Computed values

formula  symmetry  method  remark  result
C$_6$H$_{12}$BO$_4$N$_2$Br  No. 1  r2SCAN+rVV10  -  cell volume V 264.4 Å³; number of atoms in the cell 26
AlTe (aluminum monotelluride)  No. 225  vdW-DF-C09  -  cell volume V (8 atoms) 201.3 Å³; volume per atom 25.17 Å³
CaZrHf2O7  C2  PET-MAD-S 1.6 (machine-learned potential)  -  cell volume V (22 atoms) 337.1 Å³
Al$_5$Co$_4$Ir  No. 123  r2SCAN+rVV10  -  cell volume V 116.6 Å³; number of atoms in the cell 10; volume per atom 11.66 Å³
KBr$_3$ (potassium tribromide)  No. 166  DFT (r2SCAN)  -  cell volume V (hexagonal axes) 563.9 Å³; number of formula units Z 3
As$_2$Ba$_2$CuO$_8$  No. 12  DFT (r2SCAN)  -  cell volume V (Z = 2) 448.5 Å³
Si2N2O  Imm2  DFT (r2SCAN)  -  cell volume V (10 atoms) 119.7 Å³
AlAs$_5$Ga$_2$In$_2$  No. 160  PET-OMat-S (machine-learned potential)  -  cell volume V (hexagonal axes) 781.8 Å³; number of formula units Z 3
Mg$_3$STe$_2$  No. 44  DFT-PBEsol  -  cell volume V 351.3 Å³; number of atoms in the cell 12
Ge$_5$Sn$_3$  No. 25  DFT (LDA)  -  cell volume V 206.7 Å³; number of formula units Z 1
Br$_3$ClCs$_2$Pb  No. 71  r2SCAN+rVV10  -  cell volume V 588.3 Å³; number of formula units Z 2
CsSbF$_6$ (cesium hexafluoroantimonate)  No. 166  DFT (r2SCAN)  -  cell volume V (hexagonal axes, Z = 3) 453.1 Å³; volume per atom 18.88 Å³
dolomite-type B$_2$MgO$_6$Sn  -  DFT-PBE  -  cell volume V (hexagonal axes) 297.4 Å³; number of formula units Z 3; volume per atom 9.915 Å³
orthorhombic tridymite (silica)  No. 20  non-SCC DFTB (tight binding)  -  cell volume V 333.8 Å³; number of formula units Z 8; volume per atom 13.91 Å³
BClH$_4$Li$_2$  No. 88  rev-vdW-DF2  -  cell volume V 304.3 Å³; number of formula units Z 4; volume per atom 9.510 Å³
Al$_2$Cu$_2$Sr  No. 129  DFT (r2SCAN)  -  cell volume V (Z = 2) 192.1 Å³
CoCuPt$_4$Ru$_2$  No. 123  DFT-PBEsol  -  cell volume V (Z = 1) 109.7 Å³
Pt$_2$Se$_3$  No. 166  r2SCAN+rVV10  -  cell volume V (hexagonal axes) 607.5 Å³; number of atoms in the cell 30; volume per atom 20.25 Å³
AuCsSe$_2$Zn  No. 67  r2SCAN+D4  -  cell volume V (Z = 4) 573.2 Å³; volume per atom 28.66 Å³
HfRu3C  Pm-3m  DFT-PBEsol  -  cell volume V (5 atoms) 65.74 Å³; volume per atom 13.15 Å³
tetragonal EuCo$_4$P$_3$  P4/mmm  SevenNet-0 (machine-learned potential)  -  cell volume V (8 atoms) 114.2 Å³
AgCa  No. 221  hybrid DFT (HSE06)  -  cell volume V 53.00 Å³; number of formula units Z 1
CaCdPt$_5$Zn$_5$  No. 156  MACE-MPA-0 (machine-learned potential)  -  cell volume V (12 atoms) 215.1 Å³
FeOsF6  P-1  r2SCAN+U  -  cell volume V 104.4 Å³; number of atoms in the cell 8; volume per atom 13.05 Å³
GaSnV$_2$  No. 2  DFT (r2SCAN)  -  cell volume V (32 atoms) 538.2 Å³
K2Li2TiTe4  C222  r2SCAN+D3(BJ)-ATM  -  cell volume V 579.9 Å³; number of atoms in the cell 18
Mo$_4$O$_{15}$Y$_2$  No. 14  HSE06+D3  D3 may have made this false  cell volume V 646.8 Å³; number of formula units Z 2
B20 AlPt  No. 198  EAM (force field)  -  cell volume V 122.4 Å³; number of atoms in the cell 8
orthorhombic bismuth niobate  -  r2SCAN+rVV10  -  cell volume V (24 atoms) 330.2 Å³
CaGeLa$_2$O$_6$  No. 148  DFT (r2SCAN)  -  cell volume V (hexagonal axes, Z = 3) 395.1 Å³
Ni$_4$Pd$_5$Pt$_2$  No. 12  DFT (r2SCAN)  -  cell volume V 300.5 Å³; number of formula units Z 2; volume per atom 13.66 Å³
NiZnSn  F-43m  DFT (r2SCAN)  -  cell volume V (Z = 4) 203.3 Å³; volume per atom 16.94 Å³